Calculated properties

Formula	Symmetry	Theory	Remark	Total spin moment [μB per formula unit]
BaCo2(AsO4)2	R-3	r2SCAN+U	the magnetic order is undecided	6.00
Na2MoCl2F4	C2/m	GGA-PBEsol	another spin order may be lower	2.00
Zr2As (zirconium arsenide)	P4/nmm	r²SCAN	-	0.00
Sc-Ru-Rh compound Sc6RuRh	I4/mmm	r²SCAN	-	3.2
Co-Pd-Ni compound Co2Pd2Ni3	Imm2	r2SCAN+rVV10	another spin order may be lower	6.90
Bi2FeAlO6 (bismuth iron aluminum oxide)	R3	BLYP	other calculations of this phase find no net moment	5.0
NiAs-type CrSb	P63/mmc	WC	other calculations of this phase find no net moment	2.79
zircon-type HfSiO4	-	r2SCAN+rVV10	-	0.00
AgNiO2 (silver nickel oxide)	P6_3/mmc	GGA-PBE	-	0.93
TiAl3-type VPd3	-	r2SCAN+rVV10	other calculations of this phase find no net moment	1.24
Hf3Al	P63/mmc	r²SCAN	-	0.00
Mg2FeIr5B2 (magnesium iron iridium boride)	P4/mbm	r²SCAN	-	0.00
Al8Sb7N	F-43m	GGA-PBEsol	-	0.00
Rh2MnIn	P4/mmm	r²SCAN	-	4.7
Ca7LaW7SbO32	P-4	r²SCAN	-	0.00
Zr3Fe2Si3	Cmcm	r²SCAN	-	0.00